Crystal, Space group, Method, Result
triclinic Rb2(O2)F6, P1, r2SCAN shifted to the HSE06 gap, RI (long-wavelength limit) 1.81; high-frequency dielectric constant ε_∞ 3.27; optical constant n at 589 nm 2.01; Δn(λ → ∞) 0.771; birefringence at a wavelength of 589 nm 1.100; V_d 3.7
monoclinic Li5TaO5, C2/m, r2SCAN shifted to the HSE06 gap, RI (long-wavelength limit) 1.82; high-frequency dielectric constant ε_∞ 3.32; optical constant n at 589 nm 1.85; Δn(λ → ∞) 0.031; birefringence at a wavelength of 589 nm 0.032; V_d 37
triclinic C17H23Cl2N3O2Zn, P1, r2SCAN+rVV10 shifted to the HSE06 gap, RI (long-wavelength limit) 1.71; high-frequency dielectric constant ε_∞ 2.91; optical constant n at 589 nm 1.74; Δn(λ → ∞) 0.219; birefringence at a wavelength of 589 nm 0.259; V_d 25
monoclinic AmGeF7, P21, r2SCAN shifted to the HSE06 gap, RI (long-wavelength limit) 1.48; high-frequency dielectric constant ε_∞ 2.19; optical constant n at 589 nm 1.49; Δn(λ → ∞) 0.021; birefringence at a wavelength of 589 nm 0.025; V_d 54
tetragonal SrCdCl4, I41/a, r2SCAN+rVV10 shifted to the HSE06 gap, RI (long-wavelength limit) 1.76; high-frequency dielectric constant ε_∞ 3.10; optical constant n at 589 nm 1.79; Δn(λ → ∞) 0.020; birefringence at a wavelength of 589 nm 0.023; V_d 40
La3PuO4Cl4, Pmm2, r2SCAN shifted to the HSE06 gap, RI (long-wavelength limit) 1.92; high-frequency dielectric constant ε_∞ 3.70; optical constant n at 589 nm 1.95; Δn(λ → ∞) 0.035; birefringence at a wavelength of 589 nm 0.037; V_d 48
cubic Rb2AcNpO6, Fm-3m, r2SCAN shifted to the HSE06 gap, RI (long-wavelength limit) 1.98; high-frequency dielectric constant ε_∞ 3.90; optical constant n at 589 nm 2.04; V_d 21; energy at which direct absorption first reaches 1 per micrometre 4.07 eV; theoretical optical absorption onset relative to E_g 1.06 eV
orthorhombic C7H14INaO6, C2221, r2SCAN+rVV10 shifted to the HSE06 gap, RI (long-wavelength limit) 1.60; high-frequency dielectric constant ε_∞ 2.56; optical constant n at 589 nm 1.62; Δn(λ → ∞) 0.022; birefringence at a wavelength of 589 nm 0.023; V_d 48
triclinic C16H15N3O, P-1, r2SCAN+rVV10 shifted to the HSE06 gap, RI (long-wavelength limit) 1.77; high-frequency dielectric constant ε_∞ 3.13; optical constant n at 589 nm 1.82; Δn(λ → ∞) 0.171; birefringence at a wavelength of 589 nm 0.199; V_d 22
tetragonal ordered LiTa0.5Nb0.5O3, P4mm, r2SCAN shifted to the HSE06 gap, RI (long-wavelength limit) 1.99; high-frequency dielectric constant ε_∞ 3.96; optical constant n at 589 nm 2.04; Δn(λ → ∞) 0.021; birefringence at a wavelength of 589 nm 0.016; V_d 28
CaThP2, R-3m, r2SCAN+rVV10 shifted to the HSE06 gap, RI (long-wavelength limit) 3.34; high-frequency dielectric constant ε_∞ 11.2; optical constant n at 589 nm 3.46; Δn(λ → ∞) 0.203; birefringence at a wavelength of 589 nm 0.365; energy at which direct absorption first reaches 1 per micrometre 1.29 eV
trigonal Sr(BF4)2, P-3m1, r2SCAN+rVV10 shifted to the HSE06 gap, RI (long-wavelength limit) 1.37; high-frequency dielectric constant ε_∞ 1.88; optical constant n at 589 nm 1.37; Δn(λ → ∞) 0.001; birefringence at a wavelength of 589 nm 0.001; V_d 150